orthorhombic Al3B8Fe8Hg2 in No. 71 by r2SCAN → unit cell volume 420.8 Å³, number of formula units Z 2, volume per atom 10.02 Å³
trigonal Mg3STe2 in No. 156 by PBEsol → cell volume V (6 atoms) 176.6 Å³
InAl2AsP2 in Cm by PBE → cell volume (Z = 2) 282.0 Å³, volume per atom 23.50 Å³
MnMgCl2Br2 in C2/m by rVV10 → unit cell volume 301.0 Å³, number of formula units Z 2, volume per atom 25.08 Å³